r2SCAN+rVV10 gives Al3 B1 O6 (P-3, No. 147) a theoretical density of 3.57 g/cm^3 and a cohesion energy of 6.56 eV per atom.

r²SCAN gives Be1 F5 Li3 (P-421m, No. 113) a theoretical density of 2.51 g/cm^3, an E_compound − E_competing phases of 26 meV/atom and a cohesion energy of 4.71 eV per atom.